DFT results

PBEsol gives a neutral Cu vacancy (6-fold site) in Y3Cu7Zn2 (space group C2/m) (36-atom cell) an electronic density of states near the Fermi level (within about 0.4 eV) of 0.576 states/eV per atom. r2SCAN+rVV10 predicts that KAuCl₃ (space group P2₁/c, no. 14) has a 3p orbital population per K atom (occupied states) of 6.0, a VBM-referenced center of mass of the occupied K 3p partial DOS of -12.45 eV, a 5d orbital population per Au atom (occupied states) of 9.3, a VBM-referenced center of mass of the occupied Au 5d partial DOS of -3.23 eV, a 3p orbital population per Cl atom (occupied states) of 5.5 and a VBM-referenced center of mass of the occupied Cl 3p partial DOS of -2.74 eV. r2SCAN predicts that Heusler ScPd2Al (space group Fm-3m) has a density of states at the Fermi level of 0.46 per eV per atom. r2SCAN predicts that U₄PSe₃ (space group P2/m, no. 10) has a mean Bader charge on uranium atoms of 1.53 e, a mean Bader charge on phosphorus atoms of -1.80 e and a mean Bader charge on selenium atoms of -1.44 e.